{"compound": "gadolinium osmium bromide (Gd4OsBr4)", "space_group": "C2/c", "system": "189Os Mössbauer spectrum", "method": "r²SCAN+rVV10", "osmium isomer shift δ_IS (rel. to Ir-189 source) [mm/s]": -1.62}